First-principles data

orthorhombic CsNa₃BaO₃ (Imm2) was studied in DFT-r2SCAN, where its net magnetic moment equals 0.00 μB per formula unit.

Within DFT-r2SCAN, Ba2MnSnO6 (P-3m1) (remark: another spin order may be lower) is found to have a net magnetic moment of 3.0 μB per formula unit.